compound; space group; system; functional; result
tetragonal silver mercury iodide; -; interstitial H atom; r2SCAN+rVV10, against HSE06's band edges; "defect's donor level, below the conduction-band bottom 0.92 eV; interstitial hydrogen's acceptor level above the valence-band top 1.28 eV; defect's deepest level, from the nearer band edge 0.92 eV"
As2TeS2; #14; interstitial H atom; r2SCAN+rVV10, against HSE06's band edges; "defect's donor level, below the conduction-band bottom 0.78 eV; interstitial hydrogen's acceptor level above the valence-band top 1.24 eV; defect's deepest level, from the nearer band edge 0.78 eV"
Ac2HfTe5; #62; interstitial H atom; r2SCAN, against HSE06's band edges; "defect's donor level, below the conduction-band bottom 0.70 eV; defect's acceptor level, above the valence-band top 0.46 eV; defect's deepest level, from the nearer band edge 0.46 eV"
thallium cadmium chloride; #62; Na-for-Cd substitution; r2SCAN+rVV10, against HSE06's band edges; "defect's donor level, below the conduction-band bottom 4.01 eV; defect's acceptor level, above the valence-band top 0.62 eV; defect's deepest level, from the nearer band edge 0.62 eV"